Computed values

Task: estimate the DFT-PBEsol result for Al5Ga2P7 [R3m].
Answer: conventional cell volume (hexagonal axes) 855.7 Å³, number of atoms in the cell 42 and volume per atom 20.37 Å³